Computed values

compound & symmetry & method & result \\
\hline
Ba3Pd4Sn4 & Immm & r2SCAN & electronic density of states N(E_F) with SO coupling 0.59 per eV per atom \\
HfZr5 & P6/mmm & r2SCAN & electronic density of states N(E_F) with SO coupling 0.76 per eV per atom; cohesion energy calculated with SO coupling 5.67 eV per atom \\